Ho2Nb3Si4 [Pnma, #62]
functional: r2SCAN
remark: 4f moments left out
net magnetic moment: 0.00 μB/formula unit

TaMnNiRh [I-4m2]
functional: PBEsol+SOC
net magnetic moment: 0.00 μB/formula unit

Mg15ZnO16 [F-43m, #216]
functional: r²SCAN0
net magnetic moment: 0.00 μB/formula unit

GdPd4In [F-43m, #216]
functional: HISS
remark: another spin order may be lower
net magnetic moment: 7.13 μB/formula unit

Fe9PtPd2 [P-3m1]
functional: PBEsol
remark: another spin order may be lower
net magnetic moment: 24.54 μB/formula unit

ZrTi3 [P63/mmc, #194]
functional: r2SCAN
net magnetic moment: 0.00 μB/formula unit

Sr2Mn2CuO5 [C2/m]
functional: r2SCAN
net magnetic moment: 0.00 μB/formula unit

Cu2Si [P-62m, #189]
functional: r2SCAN
net magnetic moment: 0.00 μB/formula unit

Pb(AsF6)F [P-1]
functional: r²SCAN+rVV10
net magnetic moment: 0.00 μB/formula unit

CdFeO3 [Cm, #8]
functional: r2SCAN
net magnetic moment: 0.00 μB/formula unit

MnFe8 [I4/mmm]
functional: r2SCAN
net magnetic moment: 16.90 μB/formula unit

V2SeO4F2 [Imma]
functional: r2SCAN
remark: another spin order may be lower
net magnetic moment: 4.00 μB/formula unit

CsBaAs [P63/mmc, #194]
functional: r²SCAN+rVV10
net magnetic moment: 0.00 μB/formula unit

NiPtS2 [Pmmm]
functional: r2SCAN
net magnetic moment: 0.00 μB/formula unit

Be3Mn3Se4Te2 [P3m1, #156]
functional: PBEsol+SOC
remark: not the ground state
net magnetic moment: 14.31 μB/formula unit

Ir5Pt [P4/mmm]
functional: r2SCAN
net magnetic moment: 0.00 μB/formula unit

TaSi2 [Cmcm]
functional: r2SCAN
net magnetic moment: 0.00 μB/formula unit

Li2Si2O5 [Ccc2, #37]
functional: r2SCAN
net magnetic moment: 0.00 μB/formula unit

La4Ti3O12 [R-3, #148]
functional: r²SCAN+rVV10
net magnetic moment: 0.00 μB/formula unit

EuGa2Se4 [Fddd]
functional: r²SCAN+D4
net magnetic moment: 0.00 μB/formula unit

RbMnAcBr6 [P-31c, #163]
functional: r²SCAN+U+rVV10
net magnetic moment: 0.00 μB/formula unit

ZrTaN3 [R3c, #161]
functional: r2SCAN
net magnetic moment: 0.00 μB/formula unit

BaZrSe3 [Cmcm, #63]
functional: r²SCAN+rVV10
net magnetic moment: 0.00 μB/formula unit

NaAgNb2O6 [Pmc21, #26]
functional: r2SCAN
net magnetic moment: 0.00 μB/formula unit

Pt2HfSi [Pnma]
functional: r2SCAN
net magnetic moment: 0.00 μB/formula unit

Fe3GeAl2 [P4/mmm, #123]
functional: PBEsol
remark: another spin order may be lower
net magnetic moment: 1.00 μB/formula unit

Na2ZrCl6 [P21/c, #14]
functional: r2SCAN
net magnetic moment: 0.00 μB/formula unit

Rb3Na(O2)4 [I-42m, #121]
functional: r²SCAN+rVV10
net magnetic moment: 0.00 μB/formula unit

CaZn(SeCN)4 [I-4, #82]
functional: r2SCAN
net magnetic moment: 0.00 μB/formula unit

gamma-MoTe2
functional: r²SCAN+D4
net magnetic moment: 0.00 μB/formula unit

VNbO4 [Cmmm, #65]
functional: HSEsol
remark: other calculations of this phase find no net moment
net magnetic moment: 2.00 μB/formula unit

Sc4Ag3Al [P4/mmm, #123]
functional: r2SCAN
net magnetic moment: 0.00 μB/formula unit